Computed values

crystal  space group  theory  bulk elastic modulus [GPa]
MnCo5Zn2  I4/mmm, #139  PBEsol  191
CeMoO4Br  Pc  r2SCAN+U  72
MgTi3N4  Pm-3m, #221  r²SCAN  270
cubic SrVO3  Pm-3m  r2SCAN+U  193
TiNi2In  Fm-3m, #225  PET-OMAD-S (machine-learned potential)  156
Al2ScSn  P4/mmm  SOGGA  81
MnIn2CrO6  P1, #1  r2SCAN+U  179
SrFeSbO5  Pbam, #55  r²SCAN  121
MgGeN2  I-42d  PET-OMat-S (machine-learned potential)  144
TiCoB  P-62m, #189  r²SCAN  251
ScCoZn2  Cmcm  r²SCAN  94
Ti2MoPt  P4/mmm, #123  EAM (force field)  172
SrV3O7  Pmmn  r2SCAN+U  53
NaTh2N3  P6_3/mmc, #194  r²SCAN  92
La4Au3Zn  Pmm2, #25  r²SCAN  62
CaRhIn2  Pnma, #62  r²SCAN  73
CuMg30AlO32  P4/mmm, #123  r²SCAN  168
Mg16AgAl12  Cm, #8  r²SCAN  55
Ca3AsN  Pm-3m  r²SCAN  66
CaCu  Cmcm, #63  r²SCAN  40
Mo5Si2As  Fmmm, #69  r²SCAN  248
BaVSi2O7  Cmcm  r2SCAN+U  101
Sr6Ni2RuO12  C2/m  r2SCAN+U  121
KBrI6  R-3m  PBEsol  10